When Sn in place of Ga at the interface of Pt(110) on β-Ga2O3(100) (1.89×10¹⁴ per cm²) is calculated with r2SCAN meta-GGA (remark: a lone dopant may differ; an idealized interface; this method failed its lab check on Si and Ge), the electron Schottky barrier height shift, doped minus undoped is -0.17 eV.
We ran r2SCAN meta-GGA on S in place of Ge at the interface of NiGe(010) on Ge(001) (1.55×10¹⁴ per cm²) (remark: the Fermi level reaches a band edge; an idealized interface; this method failed its lab check) and found that its electron Schottky barrier height shift, doped minus undoped is 0.01 eV.
When interfacial boron impurity on silicon lattice sites, IrSi(001) on Si(111) (incorporated dose: 1.3x10^14 at/cm2) is calculated with HSE06 hybrid DFT (remark: another sort of site lies lower; the Fermi level reaches a band edge; an idealized interface; the same calculation in r2SCAN failed its lab check), the electron Schottky barrier height shift, doped minus undoped is 0.27 eV.
We ran HSE06 hybrid DFT on Cl interstitial at the C54-TiSi₂(010)/Si(001) interface (incorporated dose: 1.35x10^14 at/cm2) (remark: another sort of site lies lower; this method puts another site lower; a lone dopant may differ; an idealized interface; the same calculation in r2SCAN failed its lab check) and found that its electron Schottky barrier height shift, doped minus undoped is -0.07 eV.
We ran r2SCAN meta-GGA on interfacial phosphorus impurity on silicon lattice sites, PdSi(001) on Si(111) (incorporated dose: 0.65x10^14 at/cm2) (remark: a nearly equal site gives another shift; an idealized interface; this method failed its lab check) and found that its electron Schottky barrier height shift, doped minus undoped is 0.00 eV.